Tl9YSe6 (I4/m) was studied in r2SCAN+rVV10, where its energy above hull (E_hull) equals 13 meV/atom, its E_coh equals 3.32 eV per atom, its mass density equals 8.70 g/cm³ and its heat of formation with spin-orbit effects included equals -0.644 eV per atom.
Within r2SCAN+rVV10, Fm-3m LiBr(110) on Fd-3m Si(110), fit 4 is found to have a work of separation of 0.566 J/m2, a shortest nearest-neighbor distance across the interface of 2.47 angstrom and an interface dipole potential of -1.44 eV.
Within DFT-r2SCAN, KNaSmTaO5 (P4/nmm) is found to have an electron Fröhlich parameter α_e of 3.80, an E_b (electron polaron) of 201 meV, an electron polaron effective mass of 2.2 m0, a hole Fröhlich coupling constant of 6.09 and an effective LO phonon energy ħω_LO of 51 meV.
Ba2AgAl7 (P-4m2) was studied in DFT-r2SCAN, where its unscreened Drude ħω_p equals 3.61 eV, its minimum principal-axis bare plasma energy ħω_p,min equals 2.41 eV, its lowest plasmon frequency equals 11.82 eV, its solar absorptivity of the opaque material equals 41 %, its daylight transmittance of a 10 nm film equals 17 % and its width of the hyperbolic region equals 0.00 eV.